First-principles data

HfTiN2 in I41/amd | PBE | conventional cell volume 172.6 Å³ | number of formula units Z 4 | volume per atom 10.79 Å³
VO2F (vanadium dioxide fluoride) in C2/m | r2SCANh | unit cell volume 357.4 Å³ | number of atoms in the cell 32